Calculated properties

| compound | symmetry | system | method | remark | result |
|---|---|---|---|---|---|
| RbNaLiTlF₆ | P2₁, no. 4 | - | DFT-r2SCAN | - | net magnetic moment μ 0.00 μB per atom |
| SrMg₂In₄ | I4/mmm, no. 139 | - | DFT-r2SCAN | - | ω_p 5.61 eV; v_F,rms 9.00 ×10⁵ m/s; λ × ρ_0 14.9 ×10⁻¹⁶ Ω m²; smallest principal plasma frequency 5.52 eV; plasma frequency along the direction where it is highest 5.66 eV; resistivity–mean free path product along the best axis 14.9 ×10⁻¹⁶ Ω m² |
| Ba4AgSn | C2/c | - | DFT-r2SCAN | - | saturation magnetization 0.011 T |
| CaLaFeMoO₆ | Pc, no. 7 | - | r2SCAN+U | - | net magnetic moment μ 0.30 μB per atom |
| Ti₄AlGe₇ | I-4m2, no. 119 | - | DFT-r2SCAN | - | ε_2 at 3 eV excluding the intraband (Drude) term 22; ε_2 at 5 eV excluding the intraband (Drude) term 15 |
| BaLaPd8B2 | P6/mmm | - | DFT-r2SCAN | - | ω_p 3.39 eV; v_F,rms 5.01 ×10⁵ m/s; λ × ρ_0 23.6 ×10⁻¹⁶ Ω m²; smallest principal plasma frequency 2.59 eV; plasma frequency along the direction where it is highest 4.60 eV; resistivity–mean free path product along the best axis 13.8 ×10⁻¹⁶ Ω m² |
| NaTlO | C2/m, no. 12 | - | DFT-r2SCAN | - | formation energy -1.04 eV atom⁻¹ |
| In₂AlAs₃ | P2₁, no. 4 | Asᵢ[0], 48-atom cell, chemical potentials of the pure elements | r2SCAN+D4 | doubtful: it includes the strain energy of another functional's geometry | defect formation energy 3.23 eV |
| BaAg₂SnTeS₃ | P1, no. 1 | - | r2SCAN and r2SCAN+rVV10 | signs depend on the cell's orientation | linear electro-optic coefficient r41 1.60 pm/V; linear electro-optic coefficient r21 -1.42 pm/V; linear electro-optic coefficient r32 -1.12 pm/V; linear electro-optic coefficient r11 -0.52 pm/V; linear electro-optic coefficient r61 0.17 pm/V; linear electro-optic coefficient r63 0.06 pm/V |
| AuPbSb | P63mc | - | r2SCAN+rVV10 | - | EFG tensor eigenvalue V_zz for Pb 10.0 ×10²¹ V/m²; EFG asymmetry parameter η at the Pb site 0.00; EFG tensor eigenvalue V_zz for Sb 1.51 ×10²¹ V/m²; EFG asymmetry parameter η at the Sb site 0.00; magnitude of C_Q(Sb) 19.8 MHz; highest-frequency Sb NQR line 5.93 MHz |
| BaScAgSe₃ | P2₁/m, no. 11 | - | PET-OMat-S+D3(BJ) (machine-learned potential) | - | formation energy -1.47 eV atom⁻¹ |
| SrCaZnAs₂ | Cmc2₁, no. 36 | +1.6% isotropic strain within the (100) plane | DFT-PBEsol | - | volume per atom 24.9 Å3/atom |
| NaMn₂InBr₆ | C2/c, no. 15 | - | r2SCAN+U+rVV10 | - | EFG tensor eigenvalue V_zz for Na -0.57 ×10²¹ V/m²; EFG asymmetry parameter η at the Na site 0.09; magnitude of C_Q(Na) 1.44 MHz; highest-frequency Na NQR line 0.720 MHz; EFG tensor eigenvalue V_zz for Mn 2.38 ×10²¹ V/m²; EFG asymmetry parameter η at the Mn site 0.64 |
| Ni4Zn3Ga2 | C2/m | - | DFT-r2SCAN | - | DOS(E_F) 0.35 per eV per atom |
| AsS₂ | P2₁, no. 4 | - | perturbation theory (r2SCAN) | - | electronic dielectric constant supplied to AMSET 7.4 |
| Rb2PdAgF6 | I4/mmm | neutral F vacancy (site 2 of 2), 30-atom cell | DFT-PBEsol | - | near-Fermi-level density of states (DOS, window half-width ≈ 0.4 eV) 0.236 states/eV per atom |
| La₂Pt₃ZnSi₄ | P-4m2, no. 115 | - | DFT-r2SCAN | - | DOS at E_F with SOC 0.35 per eV per atom; spin-orbit-corrected cohesive energy E_coh 5.39 eV atom⁻¹ |
| BaMgBiH | P4/nmm, no. 129 | - | DFT (LDA) | - | lowest zone-center optical phonon frequency (negative if imaginary) 61.38 1/cm |
| CuPtO₃ | Cmmm, no. 65 | - | DFT-r2SCAN | elastically unstable | elastic stiffness constant C11 329 GPa; elastic stiffness constant C12 145 GPa; elastic stiffness constant C13 118 GPa; elastic stiffness constant C22 381 GPa; elastic stiffness constant C23 166 GPa; elastic stiffness constant C33 371 GPa |
| AgBCl₄ | P-42c, no. 112 | - | r2SCAN+rVV10 shifted to the HSE06 gap | - | RI at 589 nm (polarization ⊥ c) 1.73; refractive index for 589 nm light polarised parallel to the c-axis 1.74 |
| KNaNbBr6 | P-31c | - | r2SCAN+rVV10 | - | volume per atom 33.1 Å3/atom |
| Co₃(PO₄)₂·H₂O | P2₁/c, no. 14 | - | r2SCAN+U | - | hull distance 12 meV per atom; calculated density 3.58 g/cm^3 |
| 2H-MoS₂ | P6₃/mmc, no. 194 | Cl_S | r2SCAN+rVV10 with HSE06 band edges | - | donor level (0/+) above E_v 0.97 eV; donor ionization energy (0/+) 0.50 eV |
| Pd₃V₂S₈ | P-3m1, no. 164 | - | HSE06 with spin–orbit coupling | - | intrinsic Seebeck coefficient at 900 K -166 μV K⁻¹ |